Simulation summary

AlGaBaSe4 in P4/nbm, #125
functional: PBEsol
unit cell volume: 392.4 Å³
number of formula units Z: 2
volume per atom: 28.03 Å³

wurtzite gallium(III) arsenide in P6_3mc, #186
functional: PET-OMAD-S (machine-learned potential)
cell volume: 90.86 Å³
number of atoms in the cell: 4

CuYCaSe3 in Cmcm, #63
functional: r2SCAN
volume of the unit cell: 559.0 Å³
number of atoms in the cell: 24
volume per atom: 23.29 Å³

Sc2GaP3 in P-6m2
functional: r2SCAN
cell volume (Z = 1): 111.2 Å³
volume per atom: 18.54 Å³

ScAl3S4F4 in P3m1
functional: rVV10
volume of the unit cell: 241.9 Å³
number of formula units Z: 1
volume per atom: 20.16 Å³

AlGd in Cmcm, #63
functional: r2SCAN
cell volume V (Z = 8): 382.7 Å³

BaK2As2 in I4/mmm, #139
functional: HSE06
conventional cell volume (Z = 2): 327.9 Å³

Cd2K2Si2O7 in P-31m, #162
functional: PBE0
cell volume V (Z = 1): 170.2 Å³

GeNb3O3Br8F in P1, #1
functional: r2SCAN
unit cell volume (16 atoms): 411.7 Å³
volume per atom: 25.73 Å³

ZrAl2MgN4 in R-3m, #166
functional: r2SCAN
unit cell volume (hexagonal axes): 268.3 Å³
number of atoms in the cell: 24

ordered In0.5Al0.5P in P-4m2, #115
functional: LDA
unit cell volume (4 atoms): 88.82 Å³
volume per atom: 22.20 Å³

ZrH2Po in R3m, #160
functional: r2SCAN
conventional cell volume (hexagonal axes): 181.3 Å³
number of atoms in the cell: 12